Simulation summary

Ta2RuCo in P4/mmm, at 12 GPa by DFT (PBEsol) → magnetic moment 0.00 μB per atom
NiHfF6 in R-3 by r2SCAN+U → mean on site force constant (Ni) 235 N/m, mean on site force constant (Hf) 495 N/m, mean on site force constant (F) 137 N/m